Simulation summary

- Y3In2AlN6 in P4mm: DFT (PBE) unit-cell volume (Z = 1) 160.8 Å³
- Sc2NiBi in Amm2: DFT (PBEsol) unit cell volume 163.9 Å³, number of formula units Z 2, volume per atom 20.49 Å³
- Y2PCl3 in P4/mmm: DFT (PBEsol) cell volume (Z = 1) 156.6 Å³
- BaMo(AsO4)2 in P-3: r²SCAN+U unit cell volume 174.8 Å³, number of formula units Z 1, volume per atom 14.57 Å³
- Mn3Sn in P63/mmc: rVV10 volume of the conventional unit cell (8 atoms) 112.5 Å³
- KLaSiS4 in P21/m: r2SCAN meta-GGA cell volume V (Z = 2) 365.4 Å³
- BaAgIn6 in P4/mmm: r2SCAN meta-GGA volume of the conventional unit cell 222.7 Å³, number of atoms in the cell 8
- Li2Ag2SO in Immm: SevenNet-0 (machine-learned potential) cell volume V (24 atoms) 432.9 Å³
- wurtzite InN: GFN1-xTB (tight binding) conventional cell volume 69.65 Å³, number of formula units Z 2
- Ge2Ga2S5 in P-3m1: r²SCAN+rVV10 unit-cell volume 170.8 Å³, number of formula units Z 1
- K2TaNbO6 in Cm: MACE-MPA-0+D3(BJ) (machine-learned potential) unit cell volume 261.7 Å³, number of formula units Z 2, volume per atom 13.09 Å³
- Ce2Al2GeSi in Imm2: MACE-MPA-0 (machine-learned potential) unit-cell volume (12 atoms) 261.8 Å³, volume per atom 21.81 Å³
- Cs3InBr4 in I4/mmm: DFT (PBEsol) unit cell volume (16 atoms) 696.0 Å³
- CuPt-ordered Ga2PAs: PET-OMAD-S (machine-learned potential) cell volume V (hexagonal axes) 256.5 Å³, number of atoms in the cell 12
- Sr2Zn3Al in P-6m2: DFT (PBEsol) conventional cell volume 147.7 Å³, number of formula units Z 1
- BaCu2As2 in I4/mmm: DFT-LDA conventional cell volume (10 atoms) 191.4 Å³